DFT results

Formula & Symmetry & Method & Result \\
\hline
Sr2Pd4P3 & No. 119 & r2SCAN & unit cell volume 342.7 Å³; number of formula units Z 2 \\
ZrTi3N4 & C2/m & optB88-vdW & unit cell volume (16 atoms) 164.3 Å³ \\
WCrO6 & No. 51 & PBEsol & unit cell volume (16 atoms) 218.1 Å³ \\
Y4N2S3 & No. 12 & r2SCAN & volume of the unit cell 382.3 Å³; number of formula units Z 2; volume per atom 21.24 Å³ \\
Te3Se & No. 12 & r2SCAN+rVV10 & cell volume V 236.6 Å³; number of formula units Z 2 \\
Mg2Ni9Ga8 & No. 87 & r2SCAN & conventional cell volume 482.2 Å³; number of formula units Z 2; volume per atom 12.69 Å³ \\
Mo3Ru & No. 71 & SevenNet-l3i5 (machine-learned potential) & volume of the unit cell 123.9 Å³; number of formula units Z 2 \\
PtIn2 & No. 140 & SevenNet-0 (machine-learned potential) & unit-cell volume (12 atoms) 257.5 Å³ \\
Na5Cl4Br & No. 166 & PBEsol & unit cell volume (hexagonal axes) 679.9 Å³; number of formula units Z 3 \\
ReNi & No. 221 & r2SCAN & unit cell volume 25.06 Å³; number of formula units Z 1 \\
Rb3TcN3 & No. 14 & r2SCAN & volume of the unit cell (Z = 4) 609.0 Å³ \\
Ta2CrCo & No. 139 & MACE-MPA-0 (machine-learned potential) & unit-cell volume (Z = 2) 116.4 Å³; volume per atom 14.56 Å³ \\